Calculated properties

[r²SCAN] hexagonal indium nitride, Ta at the In position, 1 out of 18: a-axis lattice constant = 3.549 Å, c-axis length = 5.752 Å, mean dopant-site bond length (CN = 4) = 1.966 Å, change in cell volume per atom = 0.612 %
[r²SCAN] Zn4Hg2S3Se3 (P1), Al at the Zn position (site 2 of 4), 1 out of 8: a-axis lattice constant = 3.995 Å, lattice parameter b = 6.643 Å, c-axis length = 10.81 Å, mean dopant-site bond length (CN = 4) = 2.373 Å, change in cell volume per atom = 1.800 %